GAM run on Nb2VCN2 [#139] finished: formation energy = -0.2 eV per atom